Computed values

formula, symmetry, functional, result
CaTaRh2, P4/mmm, r2SCAN meta-GGA, unit cell volume 73.20 Å³; number of atoms in the cell 4
MnPdO4, P21/c, SevenNet-l3i5 (machine-learned potential), unit cell volume (Z = 2) 126.7 Å³
beta-GaS, P63/mmc, rev-vdW-DF2, unit cell volume (8 atoms) 175.9 Å³
Cs2GeI2Br4, I4/mmm, r2SCAN meta-GGA, unit cell volume 689.2 Å³; number of formula units Z 2; volume per atom 38.29 Å³
Li6PO5Br, F-43m, DFT (PBEsol), unit cell volume (52 atoms) 566.1 Å³
Ge2AsTe3, Immm, r2SCAN+rVV10, unit cell volume (12 atoms) 307.1 Å³; volume per atom 25.59 Å³
Lu2Se2S, Fddd, rev-vdW-DF2, unit cell volume 2046 Å³; number of formula units Z 16; volume per atom 25.58 Å³
Si6Sn5Ge, Cm, PET-OMat-S (machine-learned potential), unit cell volume 642.1 Å³; number of atoms in the cell 24; volume per atom 26.75 Å³
ScMoO4, P-1, PBE0, unit cell volume (12 atoms) 136.6 Å³
ScAlInN3, Cc, MACE-MPA-0 (machine-learned potential), unit cell volume (24 atoms) 325.0 Å³; volume per atom 13.54 Å³
KTi5TaSi10As2, Imm2, r2SCAN meta-GGA, unit cell volume 612.2 Å³; number of formula units Z 2; volume per atom 16.11 Å³
AgInO2, R-3m, MACE-MPA-0 (machine-learned potential), "unit cell volume (hexagonal axes, 12 atoms) 167.2 Å³; volume per atom 13.94 Å³"
FeCoNiZnN, Pmmm, r2SCAN meta-GGA, unit cell volume (Z = 1) 53.18 Å³
C, Fd-3m, rVV10, unit cell volume (8 atoms) 46.06 Å³
β-Y2Si2O7, C2/m, r2SCAN meta-GGA, unit cell volume 286.7 Å³; number of formula units Z 2
antiperovskite Li3SH, -, DFT (PBEsol), unit cell volume 53.36 Å³; number of atoms in the cell 5